Computed values

| formula | space group | theory | remark | net moment [μB/formula unit] |
|---|---|---|---|---|
| CdCu2GeSe2S2 | Pmn21, No. 31 | r2SCAN | - | 0.00 |
| Pt7Fe2 | P-31m, No. 162 | MS2 | - | 8.70 |
| Ga2BaSe4 | I422, No. 97 | PBE | - | 0.00 |
| PaN | Fm-3m | r2SCAN | - | 0.00 |
| Pt4Hf3Sb4 | I-42m, No. 121 | r2SCAN | - | 0.00 |
| Al5GaMn4 | C2/m, No. 12 | r2SCAN | - | 11.49 |
| Ta2TiN3 | P63/mmc, No. 194 | r2SCAN | - | 0.00 |
| MoHfSi | Pnma, No. 62 | vdW-DF-cx | - | 0.00 |
| La2AsO2 | P-3m1, No. 164 | r2SCAN | the magnetic order is undecided | 0.00 |
| Cr3O5 | C2/c, No. 15 | r2SCAN | - | 0.00 |
| Ru3CaB2 | P6/mmm, No. 191 | PBEsol | - | 0.00 |
| Y2O2CN2 | P-3m1, No. 164 | HSE06 | - | 0.00 |